DFT results

Formula, Space group, System, Functional, Sommerfeld coefficient [mJ/(mol K²)]
Mn3Si (trimanganese silicide), "Pmmn, #59", "(100) surface plane, film 4.1 angstroms in thickness", PBEsol+DMFT, 55.12
Nb3Te, Pm-3n, -, PBEsol+DMFT, 5.684
Lu3PdNi2, P4/mmm, -2% biaxial strain in the (100) plane, PBEsol+DMFT, 8.214
PtCuNi, "P3m1, #156", -, PBEsol+DMFT, 19.446